formula  symmetry  theory  share of the lattice thermal conductivity that is tunnelling between modes at 300 K by the Boltzmann equation in r2SCAN+U [%]  mean width of the phonons, as a share of their frequency, at 300 K by the Boltzmann equation in r2SCAN+U [%]
BaCo(PO4)F  P212121  Boltzmann equation in r²SCAN+U  21.01  3.32
olivine-type CaMnGeO$_4$  -  Boltzmann equation in r²SCAN+U  8.13  2.52